Calculated properties

crystal  space group  system  functional  RPBE energy barrier for dissociative chemisorption of H2S(g) [eV]  transition-state energy E_TS for dissociative adsorption of H2S with the RPBE functional [eV]  final-state energy E_FS for H2S dissociation (adjacent fragments, RPBE) [eV]
PtPb3  P63/mcm, No. 193  (10-10) face  RPBE  0.57  0.57  0.03